DFT results

When valence-band holes in itsiite (Ba2CaSi4B2O14) is calculated with HSE06 + spin-orbit coupling (remark: The holes are so heavy that they may hop rather than move in bands, which the calculation assumes), the absolute Seebeck coefficient S(T = 600 K) at doping level N = 1e+18 cm⁻³ is 857 uV/K, the absolute Seebeck coefficient S(T = 600 K) at doping level N = 1e+19 cm⁻³ is 659 uV/K, the absolute Seebeck coefficient S(T = 600 K) at doping level N = 1e+20 cm⁻³ is 461 uV/K and the absolute Seebeck coefficient S(T = 600 K) at doping level N = 1e+21 cm⁻³ is 262 uV/K.
When valence-band holes in C7H9N2NaO6 [P-1] is calculated with r2SCAN + spin-orbit coupling (remark: The undoped crystal's own electrons and holes change the coefficient by 10 μV/K or more up to 10¹⁸ per cm³ at 900 K, and the second set's often at heavier doping and lower temperature too. Those values hang on the gap, and on giving electrons and holes the same relaxation time. r2SCAN usually makes a gap too narrow. HSE06 gives these bands a gap of 2.17 eV; The holes are so heavy that they may hop rather than move in bands, which the calculation assumes), the absolute Seebeck coefficient S(T = 600 K) at doping level N = 1e+18 cm⁻³ is 744 uV/K, the absolute Seebeck coefficient S(T = 600 K) at doping level N = 1e+19 cm⁻³ is 545 uV/K, the absolute Seebeck coefficient S(T = 600 K) at doping level N = 1e+20 cm⁻³ is 346 uV/K and the absolute Seebeck coefficient S(T = 600 K) at doping level N = 1e+21 cm⁻³ is 141 uV/K.
We ran HSE06 + spin-orbit coupling on valence-band holes in Ba6SnNb4O18 [R-3m] and found that its absolute Seebeck coefficient S(T = 600 K) at doping level N = 1e+18 cm⁻³ is 796 uV/K, its absolute Seebeck coefficient S(T = 600 K) at doping level N = 1e+19 cm⁻³ is 597 uV/K, its absolute Seebeck coefficient S(T = 600 K) at doping level N = 1e+20 cm⁻³ is 399 uV/K and its absolute Seebeck coefficient S(T = 600 K) at doping level N = 1e+21 cm⁻³ is 202 uV/K.
We ran HSE06 + spin-orbit coupling on CB electrons in zinc germanate (Zn2GeO4) [R-3] and found that its absolute Seebeck coefficient S(T = 600 K) at doping level N = 1e+18 cm⁻³ is -440 uV/K, its absolute Seebeck coefficient S(T = 600 K) at doping level N = 1e+19 cm⁻³ is -247 uV/K and its absolute Seebeck coefficient S(T = 600 K) at doping level N = 1e+20 cm⁻³ is -89 uV/K.
When holes in CuMg2InSe4 [Cm] is calculated with HSE06 + spin-orbit coupling, the absolute Seebeck coefficient S(T = 600 K) at doping level N = 1e+18 cm⁻³ is 649 uV/K, the absolute Seebeck coefficient S(T = 600 K) at doping level N = 1e+19 cm⁻³ is 451 uV/K, the absolute Seebeck coefficient S(T = 600 K) at doping level N = 1e+20 cm⁻³ is 257 uV/K and the absolute Seebeck coefficient S(T = 600 K) at doping level N = 1e+21 cm⁻³ is 95 uV/K.
When valence-band holes in TlBa2SbO6 [Fm-3m] is calculated with HSE06 + spin-orbit coupling, the absolute Seebeck coefficient S(T = 600 K) at doping level N = 1e+18 cm⁻³ is 800 uV/K, the absolute Seebeck coefficient S(T = 600 K) at doping level N = 1e+19 cm⁻³ is 602 uV/K, the absolute Seebeck coefficient S(T = 600 K) at doping level N = 1e+20 cm⁻³ is 405 uV/K and the absolute Seebeck coefficient S(T = 600 K) at doping level N = 1e+21 cm⁻³ is 220 uV/K.
When CB electrons in ScSe2 [C2/m] is calculated with r2SCAN + spin-orbit coupling (remark: The undoped crystal's own electrons and holes change the coefficient by 10 μV/K or more up to 10¹⁹ per cm³ at 600 K and up to 10¹⁹ at 900 K, and the second set's often at heavier doping and lower temperature too. Those values hang on the gap, and on giving electrons and holes the same relaxation time. r2SCAN usually makes a gap too narrow. HSE06 gives these bands a gap of 0.87 eV), the absolute Seebeck coefficient S(T = 600 K) at doping level N = 1e+18 cm⁻³ is -149 uV/K, the absolute Seebeck coefficient S(T = 600 K) at doping level N = 1e+19 cm⁻³ is -359 uV/K, the absolute Seebeck coefficient S(T = 600 K) at doping level N = 1e+20 cm⁻³ is -193 uV/K and the absolute Seebeck coefficient S(T = 600 K) at doping level N = 1e+21 cm⁻³ is -62 uV/K.
When CB electrons in TlC3H2Se [P-1] is calculated with r2SCAN + spin-orbit coupling, the absolute Seebeck coefficient S(T = 600 K) at doping level N = 1e+18 cm⁻³ is -600 uV/K, the absolute Seebeck coefficient S(T = 600 K) at doping level N = 1e+19 cm⁻³ is -405 uV/K, the absolute Seebeck coefficient S(T = 600 K) at doping level N = 1e+20 cm⁻³ is -230 uV/K and the absolute Seebeck coefficient S(T = 600 K) at doping level N = 1e+21 cm⁻³ is -97 uV/K.
When valence-band holes in BaAgScF6 [P-31c] is calculated with HSE06 + spin-orbit coupling (remark: The holes are so heavy that they may hop rather than move in bands, which the calculation assumes), the absolute Seebeck coefficient S(T = 600 K) at doping level N = 1e+18 cm⁻³ is 868 uV/K, the absolute Seebeck coefficient S(T = 600 K) at doping level N = 1e+19 cm⁻³ is 670 uV/K, the absolute Seebeck coefficient S(T = 600 K) at doping level N = 1e+20 cm⁻³ is 471 uV/K and the absolute Seebeck coefficient S(T = 600 K) at doping level N = 1e+21 cm⁻³ is 271 uV/K.
When valence-band holes in Zn2In2S5 [P63mc] is calculated with r2SCAN + spin-orbit coupling (remark: The undoped crystal's own electrons and holes change the coefficient by 10 μV/K or more up to 10¹⁹ per cm³ at 600 K and up to 10¹⁹ at 900 K, and the second set's often at heavier doping and lower temperature too. Those values, of which some even have their sign reversed, hang on the gap, and on giving electrons and holes the same relaxation time. r2SCAN usually makes a gap too narrow. HSE06 gives these bands a gap of 0.85 eV), the absolute Seebeck coefficient S(T = 600 K) at doping level N = 1e+19 cm⁻³ is 394 uV/K, the absolute Seebeck coefficient S(T = 600 K) at doping level N = 1e+20 cm⁻³ is 220 uV/K and the absolute Seebeck coefficient S(T = 600 K) at doping level N = 1e+21 cm⁻³ is 24 uV/K.